Calculated properties

[r2SCAN+rVV10] NiMgGe3As4 [No. 194]: cell volume (Z = 2) = 356.0 Å³
[r²SCAN] Zn3Ni6VTa2 [No. 65]: cell volume (24 atoms) = 297.8 Å³
[PET-OMat-S (machine-learned potential)] SiGe5N8 [Pm]: cell volume = 172.7 Å³, number of formula units Z = 1, volume per atom = 12.33 Å³
[PET-MAD-S 1.6 (machine-learned potential)] La4Se5S [No. 6]: cell volume = 300.2 Å³, number of atoms in the cell = 10, volume per atom = 30.02 Å³
[r2SCAN+rVV10] PtSnTiS6 [No. 156]: cell volume = 184.8 Å³, number of atoms in the cell = 9, volume per atom = 20.53 Å³
[rev-vdW-DF2] 3R-WS2 [R3m]: cell volume (hexagonal axes, Z = 3) = 161.2 Å³
[SevenNet-0 (machine-learned potential)] GeO2 [No. 20]: cell volume = 406.7 Å³, number of formula units Z = 8
[GGA-PBEsol] Sc2TeS [No. 194]: cell volume = 161.6 Å³, number of formula units Z = 2
[GGA-PBE] PdCoSi2 [No. 11]: cell volume = 106.8 Å³, number of atoms in the cell = 8
[r²SCAN] Al2Ge2O7 [C2/c]: cell volume = 505.0 Å³, number of atoms in the cell = 44
[r²SCAN] alpha-NaFeO2-type BiKS2: cell volume (hexagonal axes, Z = 3) = 327.4 Å³
[GFN1-xTB (tight binding)] SnSi7 [I-42m]: cell volume = 366.7 Å³, number of formula units Z = 2, volume per atom = 22.92 Å³
[HSE] Ba2GeSe4 [No. 11]: cell volume = 442.7 Å³, number of atoms in the cell = 14
[MACE-MPA-0 (machine-learned potential)] Pd4Sr2As2SbP [No. 99]: cell volume = 206.9 Å³, number of formula units Z = 1
[r²SCAN] IrAg2NaCl6 [No. 148]: cell volume (hexagonal axes) = 690.3 Å³, number of formula units Z = 3
[HSE06+D3] WCl3Br [C2/m]: cell volume (Z = 4) = 516.2 Å³
[r²SCAN] AgAuPtPd2La [No. 8]: cell volume = 227.1 Å³, number of atoms in the cell = 12
[GGA-PBEsol] tetragonal CsO2 [I4/mmm]: cell volume (Z = 2) = 133.4 Å³
[r²SCAN] Sc2FeVO6 [R3]: cell volume (hexagonal axes) = 326.1 Å³, number of atoms in the cell = 30
[r²SCAN] LaBiCu2S4 [P21]: cell volume = 333.4 Å³, number of formula units Z = 2
[r²SCAN] Pt2PdB2 [No. 194]: cell volume = 123.2 Å³, number of atoms in the cell = 10, volume per atom = 12.32 Å³
[r2SCAN+D3] Os2KO6 [No. 227]: cell volume = 1020 Å³, number of atoms in the cell = 72
[HSE] TiGaAsO6 [No. 150]: cell volume = 262.4 Å³, number of formula units Z = 3
[r²SCAN] In6AlAs6Sb [R3m]: cell volume (hexagonal axes) = 1201 Å³, number of formula units Z = 3
[r²SCAN] ZnNi2Sc2 [No. 71]: cell volume = 157.0 Å³, number of atoms in the cell = 10
[GFN1-xTB (tight binding)] AgNb8 [No. 139]: cell volume = 325.3 Å³, number of atoms in the cell = 18
[r²SCAN] LiBiMo2O8 [I-4]: cell volume (24 atoms) = 306.2 Å³
[r2SCAN+rVV10] Sc2BaSe4 [No. 63]: cell volume = 717.4 Å³, number of atoms in the cell = 28
[PET-MAD-S 1.6 (machine-learned potential)] Nb2TaN3 [No. 139]: cell volume (12 atoms) = 130.4 Å³
[DFT-LDA] Cs3OI [No. 194]: cell volume = 355.8 Å³, number of atoms in the cell = 10, volume per atom = 35.58 Å³
[GGA-PBEsol] RuYBa2O6 [No. 225]: cell volume (40 atoms) = 574.6 Å³
[PBE+D3(BJ)] SnGeO4 [No. 119]: cell volume = 151.5 Å³, number of formula units Z = 2